{"formula": "tetragonal NiCr3N", "sg": "P-4m2, no. 115", "case": "using the Cr3PtN cell parameters", "xc": "PBEsol+DMFT", "Sommerfeld coefficient γ [mJ/(mol K²)]": 31.850}
{"formula": "orthorhombic PtCoMnV", "sg": "Pmmm, no. 47", "xc": "PBEsol+DMFT", "Sommerfeld coefficient γ [mJ/(mol K²)]": 34.908}
{"formula": "tetragonal Ni2MgSi2(100)", "sg": "I4/mmm, no. 139", "case": "film thickness 5.7 Å", "xc": "PBEsol+DMFT", "Sommerfeld coefficient γ [mJ/(mol K²)]": 6.155}
{"formula": "orthorhombic ReWNb2S8", "sg": "Pmm2, no. 25", "xc": "PBEsol+DMFT", "Sommerfeld coefficient γ [mJ/(mol K²)]": 17.23}
{"formula": "NiAs-type titanium monosulfide (TiS)", "case": "-1.2% uniaxial deformation along [1-100]", "xc": "PBEsol+DMFT", "Sommerfeld coefficient γ [mJ/(mol K²)]": 4.154}
{"formula": "rutile vanadium dioxide (VO2)", "case": "[001]–[100] shear strain: +3%", "xc": "PBEsol+DMFT", "Sommerfeld coefficient γ [mJ/(mol K²)]": 21.135}
{"formula": "tetragonal NiPd2Co2", "sg": "I4mm, no. 107", "xc": "PBEsol+DMFT", "Sommerfeld coefficient γ [mJ/(mol K²)]": 109.05}
{"formula": "hexagonal GaTi4GeN2", "sg": "P-6m2, no. 187", "xc": "PBEsol+DMFT", "Sommerfeld coefficient γ [mJ/(mol K²)]": 9.880}
{"formula": "tetragonal Ga2Co2Sr", "sg": "P4/nmm, no. 129", "xc": "PBEsol+DMFT", "Sommerfeld coefficient γ [mJ/(mol K²)]": 9.370}
{"formula": "orthorhombic Co4IrFe", "sg": "Pmmm, no. 47", "xc": "PBEsol+DMFT", "remark": "not the ground state", "Sommerfeld coefficient γ [mJ/(mol K²)]": 51.690}
{"formula": "orthorhombic ZnNiRhAl", "sg": "Imm2, no. 44", "xc": "PBEsol+DMFT", "Sommerfeld coefficient γ [mJ/(mol K²)]": 5.384}
{"formula": "Hf2Co3NiSi4", "sg": "P-4m2", "xc": "PBEsol+DMFT", "Sommerfeld coefficient γ [mJ/(mol K²)]": 21.79}
{"formula": "cubic Ni4ZrSb", "sg": "F-43m, no. 216", "case": "(001) plane strained biaxially by +2.4%", "xc": "PBEsol+DMFT", "Sommerfeld coefficient γ [mJ/(mol K²)]": 43.314}
{"formula": "trigonal Sn3MoS7Te", "sg": "P3m1, no. 156", "xc": "PBEsol+DMFT", "Sommerfeld coefficient γ [mJ/(mol K²)]": 9.84}
{"formula": "NiCu2", "sg": "P-3m1", "xc": "PBEsol+DMFT", "Sommerfeld coefficient γ [mJ/(mol K²)]": 7.353}
{"formula": "orthorhombic FeTaSi(100)", "sg": "Pnma, no. 62", "case": "film thickness 12.2 Å", "xc": "PBEsol+DMFT", "remark": "doubtful: the result may owe much to the strain of another method's geometry", "Sommerfeld coefficient γ [mJ/(mol K²)]": 13.929}
{"formula": "monoclinic W6TaNb2", "sg": "C2/m, no. 12", "xc": "PBEsol+DMFT", "Sommerfeld coefficient γ [mJ/(mol K²)]": 9.162}
{"formula": "Ni5Ge", "sg": "Cmme", "case": "(110) surface, 4.0 Å film", "xc": "PBEsol+DMFT", "Sommerfeld coefficient γ [mJ/(mol K²)]": 80.28}
{"formula": "orthorhombic Ga2NiSc2", "sg": "Amm2, no. 38", "xc": "PBEsol+DMFT", "Sommerfeld coefficient γ [mJ/(mol K²)]": 8.315}
{"formula": "ZrMnIr", "sg": "Imma", "case": "-0.75% biaxial strain in the (001) plane", "xc": "PBEsol+DMFT", "Sommerfeld coefficient γ [mJ/(mol K²)]": 22.239}
{"formula": "tetragonal ordered Zr2.5Ti0.5Sn", "sg": "I4/mmm, no. 139", "xc": "PBEsol+DMFT", "Sommerfeld coefficient γ [mJ/(mol K²)]": 12.924}
{"formula": "Fe2CoB2", "sg": "P2/m", "xc": "PBEsol+DMFT", "Sommerfeld coefficient γ [mJ/(mol K²)]": 96.85}
{"formula": "monoclinic GaAl2ZnTi2", "sg": "P2/m, no. 10", "xc": "PBEsol+DMFT", "Sommerfeld coefficient γ [mJ/(mol K²)]": 7.668}
{"formula": "A15 SnV3", "xc": "PBEsol+DMFT", "Sommerfeld coefficient γ [mJ/(mol K²)]": 20.564}
{"formula": "tetragonal GaZnCo2Pt2Hf2", "sg": "P-4m2, no. 115", "xc": "PBEsol+DMFT", "Sommerfeld coefficient γ [mJ/(mol K²)]": 48.960}
{"formula": "orthorhombic CuCoRuTa", "sg": "Pmmm, no. 47", "xc": "PBEsol+DMFT", "Sommerfeld coefficient γ [mJ/(mol K²)]": 22.220}
{"formula": "monoclinic SnMoHfS6", "sg": "Cm, no. 8", "xc": "PBEsol+DMFT", "Sommerfeld coefficient γ [mJ/(mol K²)]": 6.291}
{"formula": "Sc2TaMn2", "sg": "Cmmm", "xc": "PBEsol+DMFT", "Sommerfeld coefficient γ [mJ/(mol K²)]": 22.115}
{"formula": "tetragonal In4AuNi", "sg": "P4/mmm, no. 123", "xc": "PBEsol+DMFT", "Sommerfeld coefficient γ [mJ/(mol K²)]": 5.520}
{"formula": "D022 niobium trialuminide (NbAl3)", "case": "(110) plane strained biaxially by -2.4%", "xc": "PBEsol+DMFT", "Sommerfeld coefficient γ [mJ/(mol K²)]": 1.496}
{"formula": "Heusler GaFe2Ti", "xc": "PBEsol+DMFT", "Sommerfeld coefficient γ [mJ/(mol K²)]": 23.052}
{"formula": "orthorhombic W2VGeSi5", "sg": "Fmm2, no. 42", "xc": "PBEsol+DMFT", "Sommerfeld coefficient γ [mJ/(mol K²)]": 8.064}